## Ag5SbS4 in Cc
r2SCAN+rVV10 results
formation energy: -0.17 eV/atom

## SnGeO4 in I41md
SevenNet-l3i5+D3(BJ) (machine-learned potential) results
formation energy: -1.69 eV/atom

## bismuth scandium telluride BiScTe3 in P2/m
rev-vdW-DF2 results
formation energy: -0.69 eV/atom

## intermetallic ZrTi2W in P4/mmm
r²SCAN results
formation energy: 0.07 eV/atom

## copper chromium sulfide CuCrS2 in P63/mmc
PBEsol results
formation energy: -0.47 eV/atom

## TlYSiS4 in P21/m
r2SCAN+rVV10 results
formation energy: -1.36 eV/atom

## barium molybdenum selenide Ba2Mo15Se19 in R-3c
r²SCAN results
formation energy: -0.83 eV/atom

## Na2NiSeS in Cmc21
r²SCAN results
formation energy: -0.92 eV/atom

## fcc YH2
HSEsol results
formation energy: -0.85 eV/atom
expt.: formation enthalpy = -228 kJ/mol, or -0.788 eV/atom

## copper zinc germanide Cu9Zn2Ge in P4/mmm
MS0 results
formation energy: -0.07 eV/atom

## strontium hafnium oxide SrHf15O31 in P1
r²SCAN results
formation energy: -3.72 eV/atom

## intermetallic Ni6CuAl5 in Immm
r²SCAN results
formation energy: -0.57 eV/atom

## YLiO2 in P63/mmc
LDA results
remark: doubtful: it includes the strain energy of another functional's geometry
formation energy: -3.13 eV/atom

## NH4CdBr3 in Pnma
r2SCAN+rVV10 results
formation energy: -0.75 eV/atom

## intermetallic Y3NiPt2Zn3 in P-62m
r²SCAN results
formation energy: -0.84 eV/atom

## Hf3Zr3PtSb2 in P-62m
r2SCAN+rVV10 results
formation energy: -0.82 eV/atom